Y$_{4}$Ge$_{2}$BrCl$_{3}$ [R3m] by HSEsol → net magnetic moment 0.00 μB per formula unit
HgFe$_{2}$S$_{4}$ [Fd$\bar{3}$m] by LDA (remark: another spin order may be lower) → net magnetic moment 1.83 μB per formula unit
USn$_{3}$ [P4/mmm] by PBEsol → net magnetic moment 0.00 μB per formula unit
Co$_{4}$Ag$_{3}$In$_{3}$Sn$_{2}$ [R3m] by PBEsol (remark: not the ground state) → net magnetic moment 0.73 μB per formula unit
AgAl$_{3}$Sb$_{2}$Te$_{2}$ [P$\bar{4}$m2] by r2SCAN → net magnetic moment 0.00 μB per formula unit
CrFePt2P2 [P-62m, no. 189] by PBEsol (remark: another spin order may be lower) → net magnetic moment 4.68 μB per formula unit
MgSi(BO$_{3}$)$_{2}$ [R$\bar{3}$] by HSE06 → net magnetic moment 0.00 μB per formula unit
Ta$_{2}$CrPd$_{9}$ [P4/mmm] by r2SCAN (remark: another spin order may be lower) → net magnetic moment 4.29 μB per formula unit